Computed values

When PdAlF5 in C2/c is calculated with r²SCAN, the volume of the conventional unit cell is 341.9 Å³ and the number of formula units Z is 4.
We ran PET-OMat-S (machine-learned potential) on CrPd3Co2O6 in C2/m and found that its volume of the conventional unit cell (Z = 2) is 262.1 Å³.